Ag-Hf-Rh compound Ag3HfRh8 (No. 156) by r²SCAN -> electronic density of states near the Fermi level (within about 0.4 eV) 0.930 states/eV per atom
Hf3Pd4As4 (Pm) by r2SCAN + spin-orbit coupling (remark: The undoped crystal's own electrons and holes change the coefficient by 10 μV/K or more up to 10²⁰ per cm³ at 300 K, up to 10²⁰ at 600 K and up to 10²¹ at 900 K, and the second set's often at heavier doping and lower temperature too. Those values, of which some even have their sign reversed, hang on the overlap, and on giving electrons and holes the same relaxation time. r2SCAN can close a real gap. HSE06 gives these bands no gap) -> intrinsic σ/τ at 300 K 15 ×10¹⁸ per Ω m s, intrinsic σ/τ at 600 K 18 ×10¹⁸ per Ω m s, intrinsic σ/τ at 900 K 21 ×10¹⁸ per Ω m s
monoclinic As2Te3(100)/tetragonal Rb2HgO2(001) heterointerface by r2SCAN+rVV10 with HSE06 band edges -> ΔE_v (As2Te3 relative to Rb2HgO2) 0.14 eV, ΔE_c (As2Te3 relative to Rb2HgO2) -2.59 eV
α-zinc aluminum sulfide, F_S by r2SCAN with HSE06 band edges (remark: further charges may be stable) -> zero-phonon energy for hole capture at a centre of charge -1 3.22 eV, relaxation energy for hole capture in charge state -1 1.44 eV, average phonon energy for hole capture in charge state -1 23 meV, Huang–Rhys factor (lower bound) for hole capture in the -1 charge state 62.3, classical barrier height E_b for nonradiative h⁺ capture at q = -1 0.55 eV, vertical emission energy for radiative hole capture by the -1 state 1.78 eV
ordered Cd0.75Zn0.25Se0.75Te0.25 (No. 6), (010) biaxial strain, ε = -1.6% by GGA-PBEsol (remark: without LO-TO splitting) -> highest Γ-point phonon frequency 220 1/cm
yttrium iridium germanide Y2IrGe2 (No. 12), Va_Y^{×}, Y-rich limit by r²SCAN -> ΔE_f 3.57 eV
Li2SOH2 (P1), P1 order with 58% unlike pairs by MACE-MPA-0 (machine-learned potential) -> speed of sound (shear waves, polycrystal) 3.069 km/s, θ_D from elastic constants 445.7 K
CsNbO3 (R3m) by DSH -> calculated bandgap energy 5.81 eV
Mg2Ni2RuZn5 (P4/mbm) by r²SCAN -> mean Bader atomic volume of magnesium 5.8 Å3, mean Bader atomic volume of nickel 16.2 Å3, mean Bader atomic volume of ruthenium 20.5 Å3, mean Bader atomic volume of zinc 15.3 Å3
sodium lanthanum bismuth telluride Na2LaBiTe4 (No. 10) by HSE -> calculated smallest direct gap 2.05 eV, calculated band gap in the presence of spin-orbit coupling 1.33 eV, calculated minimum vertical band gap in the presence of SOC 1.40 eV
ordered LiInSe1.5Te0.5 (No. 5) by GGA-PBEsol -> speed of sound (shear waves, polycrystal) 1.655 km/s, θ_D from elastic constants 183.2 K
Cu2Sb3 (R-3c) by r²SCAN -> absorption cross section per unit volume of a small sphere in water from 400 to 700 nm 10 μm²/μm³, absorption cross section per unit volume of a small sphere in water from 700 to 1350 nm 1.9 μm²/μm³
Ca-Mg-Rh compound Ca2MgRh2 (No. 71) by SevenNet-0 (machine-learned potential) (remark: doubtful: it relaxed to a cell whose proportions differ from the given one's by over 8%) -> K_0 79 GPa
rubidium strontium iridium oxide Rb2Sr2IrO6 (No. 12) by r²SCAN -> energy above the hull (EAH) 43 meV atom⁻¹, E_coh 4.54 eV per atom, crystallographic density D_x 5.15 g/cm^3, formation energy per atom including spin-orbit coupling -1.889 eV per atom
ordered In0.5Ga1.5O3 (No. 2), n-type carriers by r2SCAN + spin-orbit coupling -> Seebeck coefficient α for a doping density of 1e+18/cm³ at 900 K -459 uV/K, Seebeck coefficient α for a doping density of 1e+19/cm³ at 900 K -265 uV/K, Seebeck coefficient α for a doping density of 1e+20/cm³ at 900 K -103 uV/K
Ge5Se6 (C2/m) by r²SCAN -> formation energy -0.15 eV per atom